Calculations on Ca3(SeO3)2I2 [C2/c] with r²SCAN yield a nearest neighbours (Se–O) of 1.67 Å, a nearest neighbours (Ca–O) of 2.32 Å and a nearest neighbours (Ca–I) of 3.21 Å.
With r²SCAN, we obtain for LaMnCoSi2 [I-4m2] a formation energy of -0.6 eV/atom.
With r2SCAN shifted to the HSE06 gap, we obtain for RaAmC₂O₆F [R3̄m, No. 166] a refractive index at 589 nm (across c) of 1.82 and a refractive index at 589 nm (along c) of 1.64.
With r2SCAN+rVV10, we obtain for Ru₂B₃(101̄2) [P6₃/mmc] covered by SrHg(100) [Pm3̄m] a work of separation of 2.33 J/m², a shortest distance across of 2.80 Å and a contact potential of -2.08 eV.
Calculations on Co₂Mn₅Cr [I4/mmm, No. 139] with r²SCAN yield a log moment slope with log volume of 0.78 and a hydrostatic bulk modulus of 109 GPa.
Calculations on AuMnSe₂ [Ibam, No. 72] with r2SCAN+rVV10 yield a field gradient's asymmetry (Mn) of 0.94, a quadrupole coupling size (Mn) of 25.9 MHz, a highest NQR line (Mn) of 6.90 MHz, a field gradient Vzz (Se) of 12.0 ×10²¹ V/m² and a field gradient's asymmetry (Se) of 0.06.
With HSEsol+SOC, we obtain for AlCuAg₂Sc₄ [R3̄m, No. 166] a volume of 19 Å³/atom.
Calculations on ordered GaSe₀.₇₅S₀.₂₅ [P6₃mc, No. 186] with SevenNet-0+D3(BJ) (machine-learned potential) yield a shear modulus (Hill average) of 14.08 GPa, a Young's modulus (Hill average) of 36.08 GPa, an elastic constant C11 of 72.35 GPa, an elastic constant C12 of 27.03 GPa, an elastic constant C13 of 7.76 GPa and an elastic constant C33 of 38.10 GPa.
With HSE06, we obtain for Ru3Co2Cu [P3m1] a theoretical band gap of 0.0 eV.
With r²SCAN, we obtain for Nb₆TlSe₈ [P3̄, No. 147] a density of 7.41 g/cm³, an energy above competing phases of 1 meV/atom, a cohesive energy of 5.04 eV/atom and a states at Fermi level of 0.23 per eV per atom.
Calculations on Sc2RuPtGa4 [Amm2] with r²SCAN yield a states at the Fermi level per eV per atom of its element (Sc 3d) of 0.87, a states at the Fermi level per eV per atom of its element (Ru 4d) of 1.08, a states at the Fermi level per eV per atom of its element (Pt 5d) of 0.23, a states at the Fermi level per eV per atom of its element (Ga 4s) of 0.038 and a states at the Fermi level per eV per atom of its element (Ga 4p) of 0.37.
Calculations on tin on the strontium site (SnSr) in SnSrTeO₆ [P312, No. 149] (in the growth limit that most favours this defect) with r2SCAN with HSE06 band edges (remark: further charges may be stable) yield a formation energy with Fermi level at valence band top (charge +2) of -2.00 eV and a formation energy with Fermi level at valence band top (charge 0) of 2.34 eV.
Calculations on Mn3Fe [Pmmm] with r2SCAN+DMFT at 600 K with a fixed double counting, paramagnetic yield a paramagnet's gap by DMFT of 0.0 eV, a largest instantaneous local moment along one axis by DMFT of 3.09 μB and a lasting local moment by DMFT of 2.59 μB.
Calculations on PdBaRbF₆ [Imma, No. 74] with r²SCAN yield a nearest neighbours (Pd–F) of 1.96 Å, a nearest neighbours (Ba–F) of 2.53 Å and a nearest neighbours (Rb–F) of 2.78 Å.
With RS-DDH, we obtain for brookite titanium(IV) oxide [Pbca, No. 61] ([001], [100] shear strain component = +3.6%) a theoretical band gap of 3.7 eV. Measurements on unstrained TiO2 (brookite, Pbca) find a band gap of 3.1 eV.
With HSE06, we obtain for interstitial O in NaCa2Si3O8(OH) [P-1] a transition level above valence band (+2/+1) of 0.29 eV, a transition level below conduction band (+2/+1) of 6.47 eV, a transition level above valence band (+1/0) of 1.10 eV, a transition level below conduction band (+1/0) of 5.66 eV, a transition level above valence band (0/-2) of 3.42 eV and a transition level below conduction band (0/-2) of 3.34 eV.
Calculations on gadolinium vanadate (100) [I4₁/amd] covered by Rb₂HgO₂(101) [I4/mmm] with r2SCAN+rVV10 yield a work of separation of 0.629 J/m², a shortest distance across of 2.25 Å and an interface dipole of -3.18 eV.
Calculations on AsTe₂ [P3̄m1, No. 164] with r2SCAN+rVV10 yield a plasma frequency of 9.22 eV, a rms Fermi velocity of 12.7 ×10⁵ m/s, a resistivity times mean free path of 7.60 ×10⁻¹⁶ Ω m², a lowest plasma frequency of 8.80 eV, a highest plasma frequency of 10.00 eV and a resistivity times mean free path along best axis of 6.72 ×10⁻¹⁶ Ω m².
With r²SCAN, we obtain for InNb₁₄Ti [P4/mmm, No. 123] an absorption of a small sphere in water (400 to 700 nm) of 13 μm²/μm³ and an absorption of a small sphere in water (700 to 1350 nm) of 3.3 μm²/μm³.
With r²SCAN, we obtain for IrAlYO₆ [P3̄1c, No. 163] an electrons per atom (filled shells, Y 4d) of 1.0, a band centre from the valence band top (filled shells, Y 4d) of -3.63 eV, an electrons per atom (filled shells, Al 3p) of 0.6, a band centre from the valence band top (filled shells, Al 3p) of -4.57 eV, an electrons per atom (filled shells, Ir 5d) of 6.0 and a band centre from the valence band top (filled shells, Ir 5d) of -5.00 eV.
With r²SCAN, we obtain for TlNaCs₂F₆ [Fm3̄m, No. 225] a nearest neighbours (Tl–F) of 2.18 Å, a nearest neighbours (Na–F) of 2.32 Å and a nearest neighbours (Cs–F) of 3.18 Å.
Calculations on BaAg8Se6 [R-3] with r2SCAN+rVV10 yield a mean Bader charge (Ag) of 0.26 e, a mean Bader charge (Ba) of 1.44 e and a mean Bader charge (Se) of -0.59 e.
Calculations on SnGa₄Mg₂ [P1̄, No. 2] with r²SCAN yield a mean Bader charge (Mg) of 1.50 e, a mean Bader charge (Ga) of -0.61 e and a mean Bader charge (Sn) of -0.57 e.
With r2SCAN+rVV10, we obtain for C₇H₅CuN₄S [P2₁/c, No. 14] an elastic constant (C44) of 9.6 GPa, an elastic constant (C55) of 2.1 GPa, an elastic constant (C66) of 7.7 GPa, an elastic constant (C15) of 3.8 GPa, an elastic constant (C25) of 1.3 GPa and an elastic constant (C35) of 0.2 GPa.